DFT results

Calculations on MgGa2SiN4 (I-42m) (at 6 GPa) with r²SCAN yield an a-axis lattice constant of 4.499 Å, a lattice parameter c of 8.406 Å, a volumetric mass density of 4.839 g/cm^3, a mean nearest-neighbour distance of 1.825 Å, a shortest Si–neighbor distance in the first coordination shell of 1.738 Å and a maximum distance from Si to its first-shell neighbors of 1.738 Å.
With PET-MAD-S 1.6 (machine-learned potential), we obtain for CsMg2Sn2As3 (Pmmm) a cell volume per atom of 30.1 Å^3/atom.
Calculations on cubic Nb3Sn (+2% uniaxial strain along [111], other dimensions held) with GGA-PBEsol (remark: without LO-TO splitting) yield a maximum zone-center phonon frequency (no LO-TO splitting) of 204 cm-1.
With r²SCAN, we obtain for Ba5Ru2O10 (C2221) a Bader volume averaged over Ba sites of 23.4 Å3, a Bader volume averaged over Ru sites of 9.7 Å3 and a Bader volume averaged over O sites of 14.1 Å3.
Calculations on InAlAs2 (R3m) with r²SCAN+rVV10 yield a G of 35.3 GPa, a Young's modulus of 90.3 GPa, a Poisson coefficient of 0.28, a volumetric mass density of 4.79 g/cm^3, an inverse volume compressibility of 67.8 GPa and a Ranganathan–Ostoja-Starzewski anisotropy index of 0.58.
With r²SCAN+U, we obtain for CaCuO2 (Cmmm) a highest spin moment in any atom-centred sphere of 0.59 μ_B. When CaCuO2 (P4/mmm) is measured, the ordered moment is 0.51 μB (for Cu).
With r²SCAN, we obtain for TiTaRh (C2/m) an imaginary part of the interband dielectric function at 3 eV of 17 and an imaginary part of the interband dielectric function at 5 eV of 12.
With HSE, we obtain for MoSbO5 (C2/c) (at 4 GPa) a theoretical band-gap energy of 0.00 eV.
With r²SCAN, we obtain for MgZrZn3 (Cmcm) a reflectance at 450 nm of 59 %, a reflectance at 550 nm of 57 %, a reflectance at 633 nm of 60 % and a reflectance at 650 nm of 60 %.
Calculations on VCo6Ga5 (Cmmm) with r²SCAN yield an average Bader charge of V of 1.06 e, an average Bader charge of Co of -0.39 e and an average Bader charge of Ga of 0.26 e.
Calculations on holes in the valence band of TeSe3O (P1) with HSE06+SOC yield a Seebeck coefficient S at T = 600 K and doping concentration 1e+18 cm⁻³ of 702 μV/K, a Seebeck coefficient S at T = 600 K and doping concentration 1e+19 cm⁻³ of 504 μV/K, a Seebeck coefficient S at T = 600 K and doping concentration 1e+20 cm⁻³ of 308 μV/K and a Seebeck coefficient S at T = 600 K and doping concentration 1e+21 cm⁻³ of 121 μV/K.
With r²SCAN, we obtain for Rh4PtZn5 (P4/mmm) a Rh 4d PDOS per atom integrated over occupied states of 8.7, a rhodium 4d band centre (filled states only, Fermi level at zero) of -1.94 eV, a Pt 5d PDOS per atom integrated over occupied states of 9.3, a platinum 5d band centre (filled states only, Fermi level at zero) of -3.28 eV, a Zn 3d PDOS per atom integrated over occupied states of 10 and a zinc 3d band centre (filled states only, Fermi level at zero) of -6.80 eV.